First-principles data

r²SCAN+rVV10 gives C14H30N2O14 (space group P-1, #2) a bulk modulus divided by modulus of rigidity of 2.74, a longitudinal sound velocity v_L of 4.45 km/s, a v_t of 2.20 km/s, a mean sound speed of 2.47 km/s, a Debye temperature θ_D of 371 K and a minimum lattice thermal conductivity κ_min of 1.3 W/mK.
PBE0 predicts that substitutional Ca on the In site in bixbyite In2O3 (remark: the host may rearrange around Ca_In(+1)) has a (+/0) donor level above the valence band of 0.72 eV.
r²SCAN + spin-orbit coupling gives Sr(PF6)F (space group P-1, #2) an energy separation of the spin-split valence bands of 0.00 meV, a coefficient α of the SOC-induced valence-band spin splitting of 0.00 eV Å, a conduction-band spin splitting of 0.00 meV and a coefficient α of the linear-in-k spin splitting in the conduction band of 0.00 eV Å.
HSE06+BSE predicts that CaZrSiGeO7 (space group P1, #1) has a binding energy E_bind of the lowest momentum-direct exciton of 1.013 eV, an energy of the first bright exciton of 5.536 eV and a refractive index at 589 nm including excitonic effects of 1.883.